According to DFT-r2SCAN, SnNi7Sb2 (I4/mmm, #139) has a width of hyperbolic range of 0.00 eV and a mean interband ε2 from 800 to 2500 nm of 58. According to DFT-r2SCAN, Sc4RuAl (C2/c) has a width of hyperbolic range of 0.00 eV and a mean interband ε2 from 800 to 2500 nm of 38.